crystal	symmetry	system	method	remark	result
IrPTe	No. 61	Ir vacancy (V_Ir)	r2SCAN with HSE06 band edges	further charges may be stable	E(-1/-2) - E_VBM 1.07 eV; E_CBM - E(-1/-2) 0.46 eV; E(-2/-3) - E_VBM 1.39 eV; E_CBM - E(-2/-3) 0.14 eV
Zn3GaAlSe6	R3	interstitial H	HSE	-	E(+1/-1) - E_VBM 1.71 eV; E_CBM - E(+1/-1) 0.88 eV
stannite-type HgCu2SiTe4	-	Hg-on-Cu antisite (Hg_Cu)	r2SCAN+rVV10 with HSE06 band edges	-	E(+1/0) - E_VBM 0.84 eV; E_CBM - E(+1/0) 0.01 eV
quartz-type GaPO4	-	H interstitial defect (H_i)	HSE	-	E(+1/-1) - E_VBM 4.59 eV; E_CBM - E(+1/-1) 2.10 eV
ZnAl2Se4	I-4	Se on Zn's site	DD-RSH-CAM	further charges may be stable	E(+2/+1) - E_VBM 0.46 eV; E_CBM - E(+2/+1) 3.45 eV; E(+1/0) - E_VBM 1.01 eV; E_CBM - E(+1/0) 2.90 eV; E(0/-2) - E_VBM 2.37 eV; E_CBM - E(0/-2) 1.54 eV
InAgTeSe	No. 9	Ag-on-In antisite (Ag_In)	r2SCAN+rVV10 with HSE06 band edges	further charges may be stable	E(-1/-2) - E_VBM 0.85 eV; E_CBM - E(-1/-2) 0.07 eV
α-Zn2V2O7	C2/c	interstitial Zn	r2SCAN with HSE06 band edges	further charges may be stable	E(+2/+1) - E_VBM 2.76 eV; E_CBM - E(+2/+1) 1.28 eV
monoclinic WO3	P21/c	Mo on W's site, site 4e at 0.47 0.53 0.72	r2SCAN with HSE06 band edges	-	E(+2/0) - E_VBM 0.63 eV; E_CBM - E(+2/0) 2.27 eV
orthorhombic perovskite TiCaO3	-	H interstitial defect (H_i)	HSE	By its imaginary polar vibration the perfect crystal would distort at 0 K, and these numbers are for the undistorted form	E(+1/0) - E_VBM 3.92 eV; E_CBM - E(+1/0) 0.00 eV
SrYF5	C2/c	Mn on Y's site	DD-RSH-CAM	-	E(+4/+2) - E_VBM 2.66 eV; E_CBM - E(+4/+2) 10.52 eV; E(+2/+1) - E_VBM 3.30 eV; E_CBM - E(+2/+1) 9.88 eV; E(+1/0) - E_VBM 3.71 eV; E_CBM - E(+1/0) 9.47 eV
ZnMg2S3	No. 9	Mg self-interstitial (Mg_i)	HSE	further charges may be stable	E(+2/0) - E_VBM 3.00 eV; E_CBM - E(+2/0) 1.10 eV
CuYSe2	No. 12	Y-on-Cu antisite (Y_Cu)	r2SCAN with HSE06 band edges	further charges may be stable	E(+2/+1) - E_VBM 1.41 eV; E_CBM - E(+2/+1) 0.56 eV; E(+1/0) - E_VBM 1.83 eV; E_CBM - E(+1/0) 0.13 eV
wurtzite AlN	P63mc	Au on Al's site	HSE	-	E(+1/0) - E_VBM 1.18 eV; E_CBM - E(+1/0) 4.42 eV; E(0/-1) - E_VBM 1.96 eV; E_CBM - E(0/-1) 3.64 eV; E(-1/-2) - E_VBM 2.79 eV; E_CBM - E(-1/-2) 2.81 eV
perovskite SnBaO3	-	Sn-on-Ba antisite (Sn_Ba)	DD-RSH-CAM	further charges may be stable	E(+2/0) - E_VBM 2.30 eV; E_CBM - E(+2/0) 1.41 eV
In4HgAs4Se	No. 160	N on the Se site (N_Se)	HSE	-	E(0/-1) - E_VBM 0.03 eV; E_CBM - E(0/-1) 0.27 eV
okayamalite (Ca2SiB2O7)	-	Ho on the Ca site (Ho_Ca)	r2SCAN with HSE06 band edges	further charges may be stable; 4f levels left out	E(+1/-1) - E_VBM 6.26 eV; E_CBM - E(+1/-1) 1.46 eV
La3NbO4Se2F2	Pnma	F vacancy, site 4c at 0.06 0.25 0.83	HSE	further charges may be stable; By its imaginary polar vibration the perfect crystal would distort at 0 K, and these numbers are for the undistorted form	E(+1/0) - E_VBM 2.15 eV; E_CBM - E(+1/0) 0.52 eV
α-BeCl2	-	O on the Cl site (O_Cl)	r2SCAN+rVV10 with HSE06 band edges	-	E(+1/0) - E_VBM 1.33 eV; E_CBM - E(+1/0) 6.52 eV; E(0/-1) - E_VBM 2.60 eV; E_CBM - E(0/-1) 5.25 eV
TaZn2N3	No. 36	N-on-Zn antisite (N_Zn)	r2SCAN with HSE06 band edges	-	E(+3/+1) - E_VBM 0.81 eV; E_CBM - E(+3/+1) 2.69 eV; E(+1/-1) - E_VBM 1.71 eV; E_CBM - E(+1/-1) 1.78 eV; E(-1/-2) - E_VBM 2.48 eV; E_CBM - E(-1/-2) 1.02 eV
A-type La2O3	-	C on the La site (C_La)	PBE0	C_La can rearrange into a lower defect; the host may rearrange around C_La(+3)	E(+4/+3) - E_VBM 0.75 eV
Al2TeSe2	No. 109	Se self-interstitial (Se_i)	r2SCAN+rVV10 with HSE06 band edges	-	E(+1/0) - E_VBM 0.34 eV; E_CBM - E(+1/0) 2.94 eV; E(-1/-2) - E_VBM 2.59 eV; E_CBM - E(-1/-2) 0.69 eV
CsLiSO4	Pnma	Zn on Li's site	r2SCAN with HSE06 band edges	The perfect crystal gains by a distortion that a defect or a carrier set off in another calculation, so it is probably unstable at 0 K, and these numbers are for the undistorted form	E(+1/-1) - E_VBM 4.97 eV; E_CBM - E(+1/-1) 2.16 eV
SiSe2	I-42d	Se on Si's site	r2SCAN+rVV10 with HSE06 band edges	-	E(-1/-2) - E_VBM 2.40 eV; E_CBM - E(-1/-2) 0.87 eV
SnSrO3	No. 74	La on the Sr site (La_Sr)	HSE	further charges may be stable; The perfect crystal gains by a distortion that a defect or a carrier set off in another calculation, so it is probably unstable at 0 K, and these numbers are for the undistorted form	E(+1/0) - E_VBM 3.45 eV; E_CBM - E(+1/0) 0.02 eV
TeOF2	No. 4	O vacancy (V_O), at (0.2, 0.54, 0.94), Wyckoff 2a	r2SCAN+rVV10 with HSE06 band edges	further charges may be stable	E(+2/0) - E_VBM 2.96 eV; E_CBM - E(+2/0) 2.74 eV
CuYBaSe3	No. 63	Zr on the Y site (Zr_Y)	HSE	further charges may be stable	E(+1/0) - E_VBM 1.47 eV; E_CBM - E(+1/0) 0.30 eV
Mg3Si6P8	No. 212	P vacancy (V_P), at (0.11, 0.14, 0.38) on a 24e lattice site	HSE	-	E(+1/0) - E_VBM 1.36 eV; E_CBM - E(+1/0) 1.33 eV; E(0/-1) - E_VBM 1.46 eV; E_CBM - E(0/-1) 1.22 eV
HgAg2GeS4	No. 121	H interstitial defect (H_i)	r2SCAN with HSE06 band edges	-	E(+1/0) - E_VBM 1.22 eV; E_CBM - E(+1/0) 0.01 eV
MgLi2Si	No. 215	Li-on-Mg antisite (Li_Mg), 3c (0, 0.5, 0.5)	r2SCAN with HSE06 band edges	-	E(0/-1) - E_VBM 0.01 eV; E_CBM - E(0/-1) 0.49 eV
Zn3Cu6As4S12	No. 146	Cu vacancy (V_Cu), at (0.04, 0.59, 0) on the 9b Wyckoff position	r2SCAN with HSE06 band edges	-	E(0/-1) - E_VBM 0.07 eV; E_CBM - E(0/-1) 1.57 eV
K2NiF4-type Ca2GeO4	-	Ca self-interstitial (Ca_i)	r2SCAN with HSE06 band edges	further charges may be stable	E(+2/0) - E_VBM 4.95 eV
a-O66.67Hf16.67Si16.67	-	Nb on the Si site (Nb_Si), site average	r²SCAN	the same calculation in HSE06 failed its lab check; a learned potential made the glass	E(+1/0) - E_VBM 3.15 eV; E(0/-1) - E_VBM 3.86 eV